Computed values

r²SCAN run on hexagonal V₄WGaC₄ (vanadium tungsten gallium carbide) (P-6m2) finished: shear modulus = 193 GPa, Young's modulus = 463 GPa
r²SCAN run on hexagonal TiCrB (titanium chromium boride) (P-62m), no spin finished: shear modulus = 106 GPa, Young's modulus = 277 GPa
GGA-PBE run on orthorhombic Ti-Sn compound Ti₃Sn (Cmcm) finished: shear modulus = 41 GPa, Young's modulus = 111 GPa
r2SCAN+rVV10 run on CuGaSiSe4 (I-4) finished: shear modulus = 32 GPa, Young's modulus = 79 GPa
r²SCAN run on Cs2SiAs2 (Ibam) finished: shear modulus = 7 GPa, Young's modulus = 19 GPa
r2SCAN+rVV10 run on hexagonal Pa₅SiSb₃ (P6₃/mcm) finished: shear modulus = 69.7 GPa, Young's modulus = 173 GPa
r²SCAN run on YNi2Al3 (P6/mmm) finished: shear modulus = 78 GPa, Young's modulus = 194 GPa
r²SCAN run on BaPb2IF5 (P4/nmm) finished: shear modulus = 16 GPa, Young's modulus = 43 GPa